Calculated properties

Compound	Symmetry	Case	Theory	Remark	Result
AlGaN2 (0001) contacted by Zr3Ir	-	-	r2SCAN with HSE06 band edges	this method failed its lab check	electron barrier 1.01 eV; hole barrier 3.17 eV
Ge3Sb2O9	P6_3/m, #176	self-trapped hole (STH)	r2SCAN+rVV10	-	trapping energy 0.10 eV; level above valence band 0.77 eV; distortion energy 0.67 eV
Nd4Os6O19	I23, #197	-	r2SCAN meta-GGA	-	formation energy -2.0 eV per atom
Eu(TeO3)I	P2_1/c, #14	-	r2SCAN+rVV10	-	volume 20 Å³ per atom
W4NiGaS8	F-43m	-	DFT (PBEsol)	-	formation energy -0.7 eV per atom
MgInAlS4	I-4	holes	HSE06+SOC	-	highest power factor over relaxation time (300 K) 24 ×10¹⁰ W/(m K² s); highest power factor over relaxation time (600 K) 33 ×10¹⁰ W/(m K² s); highest power factor over relaxation time (900 K) 35 ×10¹⁰ W/(m K² s)
LiNbO3-type MgTiO3	-	at T = 300 K	r2SCAN meta-GGA	-	median free path (heat carriers) 31 nm; median speed (heat carriers) 4.8 km/s; median lifetime (heat carriers) 5.8 ps
ZrVFe	Imma, #74	-	r2SCAN meta-GGA	-	net magnetic moment 0.2 μB per atom